Computed values

| Formula | Space group | Theory | Remark | Result |
|---|---|---|---|---|
| monoclinic Ba2Cu2ZrS5 | C2/m | r²SCAN with spin–orbit coupling | The undoped crystal's own electrons and holes change the coefficient by 10 μV/K or more up to 10¹⁹ per cm³ at 600 K and up to 10²⁰ at 900 K, and the second set's often at heavier doping and lower temperature too. Those values, of which some even have their sign reversed, hang on the gap, and on giving electrons and holes the same relaxation time. r2SCAN usually makes a gap too narrow. HSE06 gives these bands a gap of 0.95 eV | Seebeck coeff. (intrinsic, 3rd most conductive direction, 300 K) 302 μV/K; Seebeck coeff. (intrinsic, 3rd most conductive direction, 600 K) 226 μV/K; Seebeck coeff. (intrinsic, 3rd most conductive direction, 900 K) 185 μV/K |
| Cd4BeSe5 | I-4 | r²SCAN with spin–orbit coupling | - | S_undoped(900 K) -576 μV/K |
| D022 tantalum trialuminide | - | r²SCAN with spin–orbit coupling | The undoped crystal's own electrons and holes change the coefficient by 10 μV/K or more up to 10²¹ per cm³ at 300 K, up to 10²¹ at 600 K and up to 10²¹ at 900 K, and the second set's often at heavier doping and lower temperature too. Those values, of which some even have their sign reversed, hang on the overlap, and on giving electrons and holes the same relaxation time. HSE06 gives these bands no gap | undoped thermopower at room temperature with ∇T along a -1 μV/K; undoped thermopower at 600 K with ∇T along a 9 μV/K; undoped thermopower at 900 K with ∇T along a 8 μV/K; thermoelectric power of the undoped crystal parallel to the c axis at room temperature -42 μV/K; thermoelectric power of the undoped crystal parallel to the c axis at 600 K -37 μV/K; thermoelectric power of the undoped crystal parallel to the c axis at 900 K -34 μV/K |
| monoclinic thulium pentaphosphide | P21/m | r²SCAN with spin–orbit coupling | The undoped crystal's own electrons and holes change the coefficient by 10 μV/K or more up to 10¹⁹ per cm³ at 600 K and up to 10²⁰ at 900 K, and the second set's often at heavier doping and lower temperature too. Those values, of which some even have their sign reversed, hang on the gap, and on giving electrons and holes the same relaxation time. r2SCAN usually makes a gap too narrow. In the DFT code and without spin-orbit coupling, HSE06 gives these bands a gap of 0.69 eV | S_undoped(300 K) -138 μV/K; S_undoped(600 K) -116 μV/K; S_undoped(900 K) -117 μV/K |